1. monoclinic In5BP6 (Cm): DFT (PBEsol) unit cell volume 538.6 Å³, number of atoms in the cell 24, volume per atom 22.44 Å³
2. Cs2NaAlBr6 (Fm-3m): DFT (PBEsol) volume of the unit cell (Z = 4) 1259 Å³
3. tetragonal BaLa2CdS5 (I4/mcm): PET-OMat-S (machine-learned potential) unit cell volume (36 atoms) 933.8 Å³, volume per atom 25.94 Å³
4. Mg2Ir3Sn2 (R-3m): DFT (r2SCAN) cell volume V (hexagonal axes, Z = 3) 371.9 Å³
5. tetragonal MgCo2Sn (P4/mmm): DFT (r2SCAN) volume of the unit cell 55.48 Å³, number of atoms in the cell 4
6. CaIn3Bi2 (C2/c): r2SCAN+rVV10 volume of the conventional unit cell 689.3 Å³, number of formula units Z 4, volume per atom 28.72 Å³
7. hexagonal ScCo3Be2 (P6/mmm): DFT (PBE) cell volume (Z = 1) 69.36 Å³
8. monoclinic magnesium metastannate (Cm): DFT (PBE) volume of the unit cell 244.7 Å³, number of formula units Z 4, volume per atom 12.23 Å³
9. tetragonal cadmium telluride (P4/nmm): r2SCAN+rVV10 unit cell volume (4 atoms) 124.4 Å³
10. rhombohedral Ru2CoPdSi8 (R-3m): MACE-MPA-0 (machine-learned potential) unit cell volume (hexagonal axes) 537.8 Å³, number of formula units Z 3
11. cubic cesium lead triiodide (Pm-3m): DFT (PBEsol) volume of the conventional unit cell 242.8 Å³, number of atoms in the cell 5
12. MnPt3O6 (Cmmm): DFT (PBEsol) (remark: not the ground state) unit cell volume 225.3 Å³, number of atoms in the cell 20, volume per atom 11.27 Å³
13. Sn2Ge2Se2STe (Pm): rev-vdW-DF2 unit cell volume 208.6 Å³, number of atoms in the cell 8
14. monoclinic MgZr3Sc3Sn (Pm): DFT (r2SCAN) cell volume V (Z = 1) 182.1 Å³
15. rhombohedral GaAl4As3Bi2 (R3m): DFT (r2SCAN) volume of the conventional unit cell (hexagonal axes, Z = 3) 788.8 Å³
16. orthorhombic TaCr2Pt8 (Immm): DFT (r2SCAN) volume of the conventional unit cell (Z = 2) 348.5 Å³
17. CaLaAl2Si2 (C2/m): DFT (PBEsol) unit cell volume (Z = 2) 263.4 Å³
18. monoclinic InGa3Al2As5N (Cm): DFT (PBE) unit cell volume (Z = 2) 533.0 Å³
19. orthorhombic Na6CSe (Pmmm): DFT (PBEsol) unit-cell volume (8 atoms) 224.2 Å³
20. orthorhombic Ca5Se4S (Immm): r2SCAN+rVV10 unit cell volume (20 atoms) 503.6 Å³
21. In4AlPAs4 (Imm2): PET-OMat-S (machine-learned potential) conventional cell volume 552.4 Å³, number of formula units Z 2
22. cubic Mo3Pt2N (P4_132): DFT (r2SCAN) unit cell volume (24 atoms) 321.6 Å³
23. orthorhombic rubidium germanium iodide (P2_12_12_1): r2SCAN+rVV10 conventional cell volume 763.6 Å³, number of atoms in the cell 20
24. In (I4/mmm): DFT (PBEsol) volume of the unit cell (2 atoms) 51.08 Å³, volume per atom 25.54 Å³